* BaDyCuTe3 (Cmcm), at 600 K: r²SCAN+rVV10 median free path (heat carriers) 9.0 nm, median speed (heat carriers) 1.6 km/s, median lifetime (heat carriers) 5.3 ps
* MgF2(110) on CsF(110), coincidence cell 3: r²SCAN+rVV10 work of separation 0.671 J/m², shortest distance across 1.90 Å, interface dipole 2.71 eV
* BaCaSnAsP (Cmc2_1): DFT (PBEsol) hole mass (harmonic mean over directions) 0.313 m_e, energy of mixing from BaCaSnAs2 and BaCaSnP2 in the Cmc21 structure 12.37 meV/atom
* C14H19NO4 (P2_1): r²SCAN+rVV10 field gradient Vzz (N) -6.74 ×10²¹ V/m², field gradient's asymmetry (N) 0.36, quadrupole coupling size (N) 3.33 MHz, highest NQR line (N) 2.80 MHz
* Cd4HgTe5 (Imm2): Stillinger-Weber (force field) bulk modulus 43 GPa
* LaPt2Sb2 (P2_1/m), (100) face, Sb termination above LaPtSb: DFT (r2SCAN) surface energy 0.70 J/m²
* FrK2Br3 (P-3m1): r²SCAN+rVV10 shifted to the HSE06 gap refractive index at long wavelengths 1.64, electronic permittivity 2.69, refractive index at 589 nm 1.66, birefringence at long wavelengths 0.007, birefringence at 589 nm 0.008, Abbe number 38
* Na3Y3PdO8 (R-3m): DFT (r2SCAN) nearest neighbours (Pd–O) 2.07 Å, nearest neighbours (Y–O) 2.24 Å, nearest neighbours (Na–O) 2.45 Å
* Cd2SeS (Pna2_1): hybrid DFT (HSE06) computed band gap 1.84 eV
* Mg4CdZnO6 (C2/m): SevenNet-0+D3(BJ) (machine-learned potential) lowest optical phonon at the zone centre (negative if imaginary) 118.0 cm⁻¹
* ScMgZn (P-62m): DFT (r2SCAN) daylight through a 10 nm film 32 %, width of hyperbolic range 0.00 eV, mean interband ε2 from 800 to 2500 nm 43
* Ni3(AsO4)2 (P-1): r²SCAN+U mean Bader charge (Ni) 1.40 e, mean Bader charge (As) 2.78 e, mean Bader charge (O) -1.22 e